Computed values

Within r2SCAN+rVV10, tetragonal SrAu<sub>2</sub>O<sub>4</sub>(112) deposited on TiO<sub>2</sub>(110) [P4<sub>2</sub>/mnm] is found to have a work of separation of 1.59 J/m², a shortest distance across of 1.67 Å and an interface dipole of 0.831 eV. Within DFT (r2SCAN), the XPS Fe 2p signal of orthorhombic Fe<sub>3</sub>Al<sub>2</sub>Si<sub>4</sub> (space group Cmcm, orthorhombic) (reference: LaFePO, in space group 129) is found to have a binding energy from the Fermi level of 707.35 eV, a binding energy shift of 0.55 eV, an initial state part of the shift of 0.35 eV and a screening part of the shift of 0.20 eV.